Calculated properties

1. monoclinic Nb3Se5Cl7 (P2_1/m, No. 11): HSE06 hybrid DFT (remark: it relaxed far from the starting structure) volume of the unit cell (30 atoms) 929.7 Å³, volume per atom 30.99 Å³
2. orthorhombic ZrGe3 (Cmcm, No. 63): r2SCAN meta-GGA volume of the unit cell 316.3 Å³, number of formula units Z 4, volume per atom 19.77 Å³